ZnBeS2 in Pna21
functional: DFT (r2SCAN)
remark: signs depend on the cell's orientation
electrons' part of the Pockels coefficient (r33): 1.12 pm/V
electrons' part of the Pockels coefficient (r23): -0.46 pm/V
electrons' part of the Pockels coefficient (r42): -0.46 pm/V
electrons' part of the Pockels coefficient (r51): -0.37 pm/V
electrons' part of the Pockels coefficient (r13): -0.38 pm/V

BiTeI in P3m1
functional: r2SCAN and r2SCAN+rVV10
remark: signs depend on the cell's orientation
electrons' part of the Pockels coefficient (r51): 2.35 pm/V
electrons' part of the Pockels coefficient (r33): -0.28 pm/V
electrons' part of the Pockels coefficient (r22): 1.41 pm/V
electrons' part of the Pockels coefficient (r13): 1.43 pm/V

C2H4AgN5O5 in Cc
functional: r2SCAN and r2SCAN+rVV10
remark: signs depend on the cell's orientation
electrons' part of the Pockels coefficient (r11): 1.49 pm/V
electrons' part of the Pockels coefficient (r53): 0.59 pm/V
electrons' part of the Pockels coefficient (r42): -0.47 pm/V
electrons' part of the Pockels coefficient (r51): 0.61 pm/V
electrons' part of the Pockels coefficient (r31): 0.70 pm/V
electrons' part of the Pockels coefficient (r33): -0.53 pm/V

PtSnS in Pca21
functional: DFT (r2SCAN)
remark: signs depend on the cell's orientation
electrons' part of the Pockels coefficient (r33): -1.44 pm/V
electrons' part of the Pockels coefficient (r51): 0.29 pm/V
electrons' part of the Pockels coefficient (r42): 0.39 pm/V
electrons' part of the Pockels coefficient (r23): 0.41 pm/V
electrons' part of the Pockels coefficient (r13): 0.30 pm/V

Sr7CaPt2O12 in R32
functional: DFT (r2SCAN)
remark: signs depend on the cell's orientation
electrons' part of the Pockels coefficient (r11): -0.11 pm/V
electrons' part of the Pockels coefficient (r41): 0.00 pm/V

Cd3Te2Se in Cc
functional: r2SCAN and r2SCAN+rVV10
remark: signs depend on the cell's orientation
electrons' part of the Pockels coefficient (r33): 5.05 pm/V
electrons' part of the Pockels coefficient (r21): 3.58 pm/V
electrons' part of the Pockels coefficient (r11): -3.52 pm/V
electrons' part of the Pockels coefficient (r62): 3.56 pm/V
electrons' part of the Pockels coefficient (r42): -2.51 pm/V
electrons' part of the Pockels coefficient (r23): -2.53 pm/V

HfNb(PO4)3 in R3c
functional: DFT (r2SCAN)
remark: signs depend on the cell's orientation
electrons' part of the Pockels coefficient (r33): 1.21 pm/V
electrons' part of the Pockels coefficient (r22): -0.64 pm/V
electrons' part of the Pockels coefficient (r13): -0.42 pm/V
electrons' part of the Pockels coefficient (r51): -0.43 pm/V

Lu3Y13O24 in P1
functional: DFT (r2SCAN)
remark: signs depend on the cell's orientation
electrons' part of the Pockels coefficient (r11): 0.02 pm/V
electrons' part of the Pockels coefficient (r23): 0.00 pm/V
electrons' part of the Pockels coefficient (r43): -0.02 pm/V
electrons' part of the Pockels coefficient (r32): -0.02 pm/V
electrons' part of the Pockels coefficient (r33): 0.00 pm/V
electrons' part of the Pockels coefficient (r62): -0.01 pm/V